- Cd4 S2 Se1 Te1 in I-4m2: DFT-PBEsol unit-cell volume 355.5 Å³, number of atoms in the cell 16
- Cd1 Mg5 N2 P2 in P4/mmm: r2SCAN+rVV10 unit-cell volume 148.7 Å³, number of formula units Z 1
- S4 Sn1 Tl4 in P-43m: DFT (LDA) unit-cell volume (9 atoms) 247.5 Å³
- Ca2 S2 Se2 Zr1 in I4/mmm: DFT (r2SCAN) unit-cell volume (14 atoms) 363.7 Å³
- C8 N4 Re3 Ta4 W5 in Imm2: DFT (r2SCAN) unit-cell volume 500.2 Å³, number of formula units Z 2, volume per atom 10.42 Å³
- Cd3 Se4 Zn1 in P3m1: rev-vdW-DF2 unit-cell volume 224.9 Å³, number of formula units Z 1, volume per atom 28.11 Å³
- Ba2Ir2CoRhB4 in C222: optB88-vdW unit-cell volume 342.1 Å³, number of atoms in the cell 20
- Cu2 Hf1 In2 Pt2 Zr1 in P-4m2: DFT (r2SCAN) unit-cell volume 136.8 Å³, number of formula units Z 1
- Ca2 S3 Th1 in P-3m1: r2SCAN+rVV10 unit-cell volume 136.6 Å³, number of formula units Z 1
- Mg2 Pd1 Pt5 in Pbam: DFT (r2SCAN) unit-cell volume 242.7 Å³, number of formula units Z 2
- simple cubic Bi in Pm-3m: PBE+D4 unit-cell volume (1 atom) 34.23 Å³
- S2 Zr9 in P21/c: DFT-PBEsol unit-cell volume (Z = 2) 436.3 Å³, volume per atom 19.83 Å³
- Bi1 Cu1 O4 Sm1 in I4mm: PET-OMat-S (machine-learned potential) unit-cell volume (Z = 2) 195.4 Å³
- Ru3Rh in Pmmn: DFT (r2SCAN) unit-cell volume (Z = 2) 108.3 Å³
- Ag1 O8 P2 Zn2 in Pmna: DFT (r2SCAN) unit-cell volume (26 atoms) 348.4 Å³
- Ni2GaAs in Pmc21: MACE-MPA-0 (machine-learned potential) unit-cell volume 110.9 Å³, number of formula units Z 2, volume per atom 13.87 Å³
- Al1 Au1 Pt2 in P4/mmm: MACE-MPA-0 (machine-learned potential) unit-cell volume 62.33 Å³, number of formula units Z 1, volume per atom 15.58 Å³
- O8 Sn3 Ti1 in P2/c: r2SCAN+rVV10 unit-cell volume (Z = 2) 272.4 Å³
- TaB in Fm-3m: hybrid DFT (HSE06) unit-cell volume (8 atoms) 95.90 Å³, volume per atom 11.99 Å³
- Cr2 Ni1 Pd6 in Fmmm: DFT-PBEsol (remark: not the ground state) unit-cell volume (Z = 4) 492.2 Å³
- Co4GeSi3 in R3: DFT-PBE unit-cell volume (hexagonal axes) 270.2 Å³, number of formula units Z 3
- H1 V2 in C222: DFT (r2SCAN) unit-cell volume 58.08 Å³, number of atoms in the cell 6
- LaVO4 in I41/a: r2SCAN0 unit-cell volume 318.4 Å³, number of formula units Z 4
- FeB2 in P6/mmm: DFT-PBEsol unit-cell volume 21.16 Å³, number of formula units Z 1
- In1 O4 Os1 in P21/c: DFT (r2SCAN) unit-cell volume (Z = 2) 142.0 Å³
- Al2 Pd1 in Fm-3m: DFT (r2SCAN) unit-cell volume (12 atoms) 205.6 Å³, volume per atom 17.13 Å³
- ScPd5S in P4/mmm: vdW-DF3-opt2 unit-cell volume (Z = 1) 109.6 Å³
- C1 Si1 in P-3m1: PET-OMAD-S (machine-learned potential) unit-cell volume 85.02 Å³, number of atoms in the cell 8, volume per atom 10.63 Å³
- Fe1 Ge2 Nb1 Sc1 in C2/m: r2SCAN+rVV10 unit-cell volume (Z = 4) 318.9 Å³
- Ba1 Pt4 Sr3 Te4 in C2/m: hybrid DFT (HSE06) unit-cell volume (24 atoms) 649.6 Å³
- Mo1 Ta3 W2 in P2/m: MACE-MPA-0 (machine-learned potential) unit-cell volume (6 atoms) 102.4 Å³
- Ga1 Na1 O2 in I-42d: PET-OMat-S (machine-learned potential) unit-cell volume (16 atoms) 216.4 Å³